Simulation summary

Mg3Zn5S5Te3 (P3m1) by PET-OMat-S (machine-learned potential) => lowest q = 0 optical phonon frequency ν_opt (minus sign if imaginary) 20.07 cm-1, orientation-averaged phonon thermal conductivity at room temperature 3.651 W/m·K, κL perpendicular to c at room temperature 4.543 W/m·K, c-axis component of the lattice thermal conductivity tensor at room temperature 1.867 W/m·K, mean phonon thermal conductivity κph at room temperature, excluding phonon-isotope scattering 3.740 W/m·K
ordered MgS0.2Te0.8 (I-4m2) by DFT-r2SCAN => lowest q = 0 optical phonon frequency ν_opt (minus sign if imaginary) 42.45 cm-1, ⟨ε∞⟩ 4.826, long-wavelength refractive index n∞ averaged over polarisation directions 2.197, Δn (ne − no) 0.013
PbWF6 (P312) by DFT-r2SCAN (remark: doubtful: differences from other cells or methods may come from unequal k-meshes, smearings or other settings) => lowest q = 0 optical phonon frequency ν_opt (minus sign if imaginary) -30.95 cm-1
Sr2AuCoSi2 (P-4m2) by SevenNet-0 (machine-learned potential) (remark: not the ground state; doubtful: it relaxed to a cell whose proportions differ from the given one's by over 8%) => lowest q = 0 optical phonon frequency ν_opt (minus sign if imaginary) -52.64 cm-1
ordered HfGeSe0.5S0.5 (P4mm) by DFT-PBEsol => lowest q = 0 optical phonon frequency ν_opt (minus sign if imaginary) 89.40 cm-1
PdPtSn2S8 (P-1), +3.6% biaxial strain in the (100) plane, other dimensions held by r²SCAN+D3(BJ) => lowest q = 0 optical phonon frequency ν_opt (minus sign if imaginary) 76.62 cm-1
SbS2 (C2/m), -1% biaxial strain in the (001) plane by HSE06+D3(BJ) => lowest q = 0 optical phonon frequency ν_opt (minus sign if imaginary) 50.13 cm-1
NiAg3 (Pm-3m) by DFT-PBEsol => lowest q = 0 optical phonon frequency ν_opt (minus sign if imaginary) 119.8 cm-1